Ti₁₀Ga₃Sb₃ [P6̄2m] by r2SCAN → volume of the conventional unit cell 280.6 Å³, number of formula units Z 1
TaNbP₂ [C2] by LDA → volume of the conventional unit cell 366.0 Å³, number of atoms in the cell 24
MgCdSe₂ [P3m1] by PET-MAD-S 1.6 (machine-learned potential) → volume of the conventional unit cell 110.2 Å³, number of formula units Z 1, volume per atom 27.55 Å³
MgAgS₂O₆ [C2/m] by r2SCAN → volume of the conventional unit cell (Z = 2) 266.1 Å³
Mn₆FeSnN₂ [P4/mmm] by r2SCAN → volume of the conventional unit cell 128.9 Å³, number of atoms in the cell 10
Ba2ZnSi [P21/m] by r2SCAN → volume of the conventional unit cell 273.7 Å³, number of formula units Z 2
Na₂LiAg₃C₆ [R32] by HSE06 → volume of the conventional unit cell (hexagonal axes) 736.7 Å³, number of formula units Z 3, volume per atom 20.47 Å³
NiTa2N3 [P63/mcm] by r2SCAN → volume of the conventional unit cell 242.6 Å³, number of formula units Z 4
UZr₂O₆ [P4₂/nmc] by r2SCAN → volume of the conventional unit cell (Z = 2) 212.8 Å³
L10 PdPt by PBEsol → volume of the conventional unit cell (2 atoms) 29.45 Å³
InGaAl2N4 [R-3m] by r2SCAN → volume of the conventional unit cell (hexagonal axes) 231.0 Å³, number of formula units Z 3
Mn₂InB₂ [Cmmm] by PBEsol → volume of the conventional unit cell 101.9 Å³, number of formula units Z 2
YLuPt₂In₄ [Amm2] by HSE06 → volume of the conventional unit cell (16 atoms) 347.8 Å³
defect chalcopyrite ZnGa₂S₄ [I4̄] by PBE → volume of the conventional unit cell (Z = 2) 302.8 Å³, volume per atom 21.63 Å³
Cd₃NiS₄ [Amm2] by PET-OMat-S (machine-learned potential) → volume of the conventional unit cell 376.8 Å³, number of atoms in the cell 16
Sr₂AuAsO₆ [C2/m] by r2SCAN → volume of the conventional unit cell 264.9 Å³, number of atoms in the cell 20
Zn₂AsI [P3m1] by PET-MAD-S 1.6 (machine-learned potential) → volume of the conventional unit cell 110.4 Å³, number of atoms in the cell 4
TiTaFe₄ [F4̄3m] by r2SCAN → volume of the conventional unit cell 318.5 Å³, number of formula units Z 4
Hf₂MnIr [Fm3̄m] by r2SCAN → volume of the conventional unit cell (Z = 4) 263.5 Å³
SnGeSi₄N₈ [Pm] by GFN1-xTB (tight binding) → volume of the conventional unit cell 166.1 Å³, number of formula units Z 1, volume per atom 11.87 Å³
Zr5Pb3P [P63/mcm] by r2SCAN → volume of the conventional unit cell (18 atoms) 395.1 Å³
WTa₅Al₂ [P4̄m2] by EAM (force field) → volume of the conventional unit cell 146.0 Å³, number of formula units Z 1
3R-CuGaO₂ by MACE-MPA-0 (machine-learned potential) → volume of the conventional unit cell (hexagonal axes) 137.8 Å³, number of atoms in the cell 12
Na₂ScInBr₆ [R3] by r2SCAN+rVV10 → volume of the conventional unit cell (hexagonal axes) 920.1 Å³, number of formula units Z 3, volume per atom 30.67 Å³